Computed values

DyAl3(BO3)4 (space group R32) (at 300 K) was studied in r2SCAN, where its a-axis lattice thermal conductivity equals 9.9 W/m-K, its phonon thermal conductivity along b equals 9.9 W/m-K and its LTC along the c-axis equals 10 W/m-K.

Within r2SCAN, Sc<sub>2</sub>CaO<sub>4</sub> (space group #227) (for T = 300 K) is found to have a κ<sub>L</sub> of 14 W/m-K, a lattice contribution to thermal conductivity in the isotopically pure limit of 14 W/m-K, a phonon thermal conductivity κ<sub>ph</sub> in grains of size 100 nm of 8.2 W/m-K, a phonon thermal diffusivity D<sub>ph</sub> of 5.6 mm²/s, a C<sub>V</sub> per unit volume of 2.43 MJ/(m³ K) and a heat-capacity-weighted anharmonic linewidth-to-frequency ratio in percent of 1.7.